| crystal | symmetry | theory | remark | result |
|---|---|---|---|---|
| tetragonal Ba1 H1 I1 | P4/nmm | HSE06 | - | calculated least direct gap 3.58 eV; calculated band gap with spin-orbit coupling 3.46 eV |
| monoclinic As2 C4 F18 N2 Zn1 | P21/c | r²SCAN+rVV10 | - | calculated least direct gap 6.45 eV |
| monoclinic Au1 I4 In1 | P21/m | HSE06 | - | calculated least direct gap 2.90 eV; calculated band gap with spin-orbit coupling 2.47 eV |
| Cs3Ho3NpS8 | R-3m | HSE06 | 4f levels left out | calculated least direct gap 2.85 eV |